DFT results

At the DFT (r2SCAN) level, orthorhombic Mg-Mn-Au compound Mg5MnAu6 in Immm, No. 71 shows an E above hull of 8 meV per atom, an energy of cohesion of 3.25 eV/atom, an electronic density of states at the Fermi level N(EF) of 0.29 per eV per atom, a bare electronic specific heat coefficient γ of 8.2 mJ/(mol K²), a density of 10.85 g/cm³ and a spin-orbit-corrected formation energy per atom of -0.567 eV/atom.
At the DFT (r2SCAN) level, rhombohedral Sr-Pd-Au compound Sr2Pd2Au15 in R-3m, No. 166 shows an E above hull of 23 meV per atom, an energy of cohesion of 3.64 eV/atom, an electronic density of states at the Fermi level N(EF) of 0.30 per eV per atom, a bare electronic specific heat coefficient γ of 13.3 mJ/(mol K²), a density of 14.9 g/cm³ and a spin-orbit-corrected formation energy per atom of -0.326 eV/atom.
At the a learned potential, harmonic, on a structure that the potential relaxed and DFT didn't level, tetragonal Ag2MnGeSe4 in I-4, No. 82 shows a first phononic band gap edge ratio from a machine-learned interatomic potential (upper/lower, 1 when there is no gap) of 1.07, a zero-point energy from a machine-learned potential of 26.2 meV per atom and a MLIP vibrational entropy S_vib at 298 K of 332.0 J/(mol K).
At the DFT (r2SCAN) level, trigonal Pd-Ag-Au compound Pd2Ag3Au in P-3m1, No. 164 shows an E above hull of 19 meV per atom, an energy of cohesion of 3.46 eV/atom, an electronic density of states at the Fermi level N(EF) of 0.38 per eV per atom, a bare electronic specific heat coefficient γ of 5.40 mJ/(mol K²), a density of 12.36 g/cm³ and a spin-orbit-corrected formation energy per atom of -0.087 eV/atom.
At the r²SCAN+rVV10 level, tetragonal strontium calcium indium nitride Sr2CaInN in P4/mmm, No. 123 shows an E above hull of 61 meV per atom, an energy of cohesion of 3.40 eV/atom, an electronic density of states at the Fermi level N(EF) of 0.46 per eV per atom, a bare electronic specific heat coefficient γ of 5.45 mJ/(mol K²) and a density of 4.19 g/cm³.
At the DFT (r2SCAN) level, La3Rh2Au2Ge4 in Immm shows an E above hull of 16 meV per atom, an energy of cohesion of 5.05 eV/atom, an electronic density of states at the Fermi level N(EF) of 0.55 per eV per atom, a bare electronic specific heat coefficient γ of 14.2 mJ/(mol K²), a density of 9.21 g/cm³ and a spin-orbit-corrected formation energy per atom of -0.971 eV/atom.
At the DFT (r2SCAN) level, monoclinic Mg-Pt-Cu compound Mg2Pt4Cu3 in C2/m, No. 12 shows an E above hull of 59 meV per atom, an energy of cohesion of 4.67 eV/atom, an electronic density of states at the Fermi level N(EF) of 0.31 per eV per atom, a bare electronic specific heat coefficient γ of 6.57 mJ/(mol K²), a density of 13.25 g/cm³ and a spin-orbit-corrected formation energy per atom of -0.439 eV/atom.
At the DFT (r2SCAN) level, orthorhombic La-Pt-Zn compound La2PtZn in Amm2, No. 38 shows an E above hull of 37 meV per atom, an energy of cohesion of 4.53 eV/atom, an electronic density of states at the Fermi level N(EF) of 0.77 per eV per atom, a bare electronic specific heat coefficient γ of 7.28 mJ/(mol K²), a density of 8.48 g/cm³ and a spin-orbit-corrected formation energy per atom of -0.767 eV/atom.
At the first-order quasi-harmonic phonons in HSE06 (with r²SCAN's k-mesh correction) level, ZnGaAlTe4 in I-4 shows a HSE06 bulk modulus (Reuss average) at room temperature of 31.2 GPa, a mean linear thermal expansivity αV/3 at room temperature from HSE06 of 9.3 ppm/K, a mode-averaged Gruneisen parameter ⟨γ⟩ from HSE06 at room temperature of 0.70, a constant-pressure heat capacity Cp at room temperature (HSE06) of 166.6 J/(mol K), a (∂P/∂T)_V at room temperature (HSE06) of 0.89 MPa/K and a quasi-harmonic atomic volume at room temperature (HSE06) of 31.27 Å3/atom.
At the PBEsol+DMFT level, tetragonal Ti-Ta-Ru-Al compound TiTaRuAl5 in P4/mmm, No. 123 shows a γel of 14.456 mJ/(mol K²).
According to DFT (r2SCAN), AgAu14Ga in Amm2 has an E above hull of 25 meV per atom, an energy of cohesion of 3.37 eV/atom, an electronic density of states at the Fermi level N(EF) of 0.31 per eV per atom, a bare electronic specific heat coefficient γ of 11.8 mJ/(mol K²), a density of 17.48 g/cm³ and a spin-orbit-corrected formation energy per atom of -0.020 eV/atom.
At the DFT (PBEsol) level, cubic BaSrAlNbO6 in F-43m, No. 216 shows a directionally averaged linear coefficient of thermal expansion (CTE) at room temperature of 8.468 ppm/K, a thermodynamic Grüneisen parameter γth at room temperature of 1.681, a Cp(300 K) of 198.6 J/(mol K), an entropy (298.15 K) of 202.5 J/(mol K), a one-third of the trace of the high-frequency dielectric tensor of 4.795 and a zero-frequency electronic refractive index (directional average) of 2.190.
According to DFT (r2SCAN), Y3Mg2RhIr2In in Amm2 has an E above hull of 24 meV per atom, an energy of cohesion of 4.94 eV/atom, an electronic density of states at the Fermi level N(EF) of 0.65 per eV per atom, a bare electronic specific heat coefficient γ of 13.86 mJ/(mol K²), a density of 8.17 g/cm³ and a spin-orbit-corrected formation energy per atom of -0.720 eV/atom.
At the r²SCAN+U+rVV10 level, V(BF4)2 in C2/m shows a vibrational contribution to the entropy at 50 K of 24 J/(mol K), a vibrational contribution to the entropy at 100 K of 68 J/(mol K), a vibrational contribution to the entropy at 200 K of 150 J/(mol K), a vibrational contribution to the entropy at 298 K of 216 J/(mol K), a vibrational contribution to the entropy at 600 K of 366 J/(mol K) and a vibrational contribution to the entropy at 1000 K of 495 J/(mol K).
According to DFT (r2SCAN), the Au9In4 phase has a relative volume change upon formation from the pure elements of -6.54 %, an enthalpy of formation from the elements of -188 kJ/mol, a ΔE vs. competing phases of 29 kJ/mol, an elastic modulus (E) of 58.1 GPa, a B0 of 113 GPa and a polycrystalline shear modulus of 21 GPa.
At the r²SCAN+U level, orthorhombic copper nickel rhodium oxide CuNiRhO4 in Imma, No. 74 shows an E above hull of 51 meV per atom, an electronic density of states at the Fermi level N(EF) of 0.37 per eV per atom, a bare electronic specific heat coefficient γ of 6.16 mJ/(mol K²) and a density of 6.56 g/cm³.